Task: estimate the GGA-PBE result for antifluorite sodium sulfide (Fm3̄m).
Answer: unit cell volume (12 atoms) 282.1 Å³

Q: What does r2SCAN meta-GGA give for ReO3-type calcium hexafluorozirconate?
A: The unit cell volume (Z = 4) is 621.4 Å³ and the volume per atom is 19.42 Å³.